{"compound": "Hf₂N₂Se", "space_group": "Immm, no. 71", "method": "PET-MAD-S 1.6 (machine-learned potential)", "volume of the unit cell [Å³]": 175.0, "number of atoms in the cell": 10, "volume per atom [Å³]": 17.50}